First-principles data

1. KMnAlO4 (P2/m, No. 10): r²SCAN+U volume of the conventional unit cell (Z = 1) 87.99 Å³
2. Li2Bi2ZrO4Se2 (I4/mmm, No. 139): r2SCAN volume of the conventional unit cell (Z = 2) 342.3 Å³
3. FeCoSi2 (P21, No. 4): r2SCAN volume of the conventional unit cell 85.60 Å³, number of atoms in the cell 8, volume per atom 10.70 Å³
4. NaLuNi6O8 (P1, No. 1): PBE+U volume of the conventional unit cell (16 atoms) 170.9 Å³
5. GdCuO3 (R-3c, No. 167): PBEsol volume of the conventional unit cell (hexagonal axes, Z = 6) 320.4 Å³, volume per atom 10.68 Å³
6. Sn4SiC3 (P-6m2, No. 187): r²SCAN+rVV10 volume of the conventional unit cell (8 atoms) 163.2 Å³, volume per atom 20.40 Å³
7. GaAl2P2As (I-4m2, No. 119): PBEsol volume of the conventional unit cell (Z = 2) 253.1 Å³
8. In4Se3S (P63mc, No. 186): r²SCAN+rVV10 volume of the conventional unit cell 459.2 Å³, number of formula units Z 2
9. Tm(OH)2Cl (Pnma): r²SCAN+rVV10 volume of the conventional unit cell (24 atoms) 269.0 Å³
10. SnHfO3 (R-3, No. 148): r²SCAN+rVV10 volume of the conventional unit cell (hexagonal axes, 30 atoms) 505.7 Å³
11. Li4ScMn3O8 (C2/m, No. 12): PBE+U volume of the conventional unit cell (32 atoms) 310.4 Å³
12. Y2Zn5Si (Cmcm, No. 63): r2SCAN volume of the conventional unit cell 577.6 Å³, number of atoms in the cell 32, volume per atom 18.05 Å³
13. PbTaNbO6 (P1, No. 1): PBEsol (remark: doubtful: it relaxed to a cell whose proportions differ from the given one's by over 8%) volume of the conventional unit cell 132.6 Å³, number of atoms in the cell 9, volume per atom 14.73 Å³
14. Ti4CdC2P (P-6m2): r2SCAN volume of the conventional unit cell 110.4 Å³, number of atoms in the cell 8
15. AgCu2InSe4 (I-42m, No. 121): r2SCAN volume of the conventional unit cell 379.5 Å³, number of formula units Z 2
16. Ta4Pt (C2/m): HSE06 volume of the conventional unit cell 172.7 Å³, number of formula units Z 2